DFT results

tetragonal SmNiGe (space group P4/nmm, No. 129) was studied in PBEsol, where its unit cell volume (6 atoms) equals 112.1 Å³. Ba2SrHfTi2O9 (space group Cmmm) was studied in PBEsol+U, where its conventional cell volume equals 392.6 Å³ and its number of formula units Z equals 2.